When Tb7CoI12 (space group R-3) (at 600 K) is calculated with r2SCAN+rVV10, the cutoff frequency for 50% of the phonon heat transport is 20 cm-1 and the cutoff frequency for 90% of the phonon heat transport is 55 cm-1.